[DFT-r2SCAN] monoclinic SrAsH (P21/m, no. 11): mean atoms-in-molecules (AIM) basin volume for Sr = 20.2 Å³, mean atoms-in-molecules (AIM) basin volume for As = 39.0 Å³, mean atoms-in-molecules (AIM) basin volume for H = 8.0 Å³
[DFT-r2SCAN] monoclinic Ba2Mg2Ag intermetallic (C2/c, no. 15): EFG V_zz (Ba) = -4.35 ×10²¹ V/m², EFG asymmetry (Ba) = 0.67, Ba quadrupolar coupling constant C_Q (absolute value) = 24.8 MHz, position of the highest-frequency peak in the barium NQR spectrum = 13.3 MHz, EFG V_zz (Mg) = 0.57 ×10²¹ V/m², EFG asymmetry (Mg) = 0.57
[DFT-r2SCAN] BaSrAl (I4mm): CIELAB lightness = 78, redness (a*) = 0.00, CIELAB b* = 10, CIELAB chroma C* = 10
[PET-OMat-S (machine-learned potential)] Ni3Fe3Cu2 (Cmmm): bulk modulus = 161 GPa
[r²SCAN+rVV10 and r²SCAN] hexagonal GeSb2Te4 (R-3m): vibrational frequency with the highest IR intensity = 14 cm⁻¹, integrated IR intensity (strongest peak) = 8021 km/mol, combined IR intensity of all vibrational modes = 8884 km/mol, max. polar LO freq. = 171 cm⁻¹
[r²SCAN shifted to the HSE06 gap] CaMg(SO4)2 (P-3m1): n_∞ = 1.59, ε_∞ = 2.53, 589 nm refractive index = 1.60, birefringence in the long-wavelength limit = 0.005, refractive-index anisotropy at 589 nm = 0.005, constringence = 83
[DFT-r2SCAN] LaNi2GeSb (P4/nmm): average DOS within approximately ±0.2 eV of the Fermi level = 0.468 states/eV per atom
[DFT-r2SCAN] orthorhombic Ca4Pd3Ag intermetallic (Pmm2, no. 25): product of resistivity and electron mean free path along the least favourable axis = 25.9 ×10⁻¹⁶ Ω m²
[r²SCAN shifted to the HSE06 gap] AgCoSe2 (R3m): ordinary-ray index of refraction at a wavelength of 589 nm = 4.60, n_c(589 nm) = 3.34
[PBEsol+DMFT] CuAl2-type In2Ag, titanium replacing indium (TiIn), 1 in 16: maximum dynamically screened moment of a d shell in the paramagnetic state = 0.776 μ_B, maximum short-time (τ = 0) d-shell moment = 1.851 μ_B
[r²SCAN+U+rVV10] triclinic Rb2InTiI6 (rubidium indium titanium iodide) (P-1, no. 2): magnitude of the Ti spin magnetic moment with spin-orbit coupling = 0.99 μ_B
[DFT-HSE06] orthorhombic MoCu intermetallic (Pmma, no. 51): lowest zone-centre optic mode frequency (negative when imaginary) = -108.9 cm⁻¹
[r²SCAN+rVV10 shifted to the HSE06 gap] Na2SnAs2Se6 (P-3): ordinary-ray index of refraction at a wavelength of 589 nm = 3.52, n_c(589 nm) = 2.89
[MACE-MPA-0 (machine-learned potential)] tetragonal Fe6PtPdMn2 intermetallic (P4mm, no. 99): bulk modulus = 139 GPa
[r²SCAN+rVV10] Fm-3m HfB12(100) on Pm-3m Po(100): work of separation (WoS) = 1.19 J m-2, minimum interfacial distance = 2.39 angstrom, ΔΦ (film relative to the substrate) = -0.67 eV
[DFT-r2SCAN] tetragonal Pb4ZrTi3O12 (lead zirconium titanium oxide) (I4mm, no. 107), neutral titanium-site vacancy (VTi), site 2a at 0 0 0.77, Ti-rich: formation energy of the unrelaxed defect = 17.11 eV, change in net magnetic moment = 2 μ_B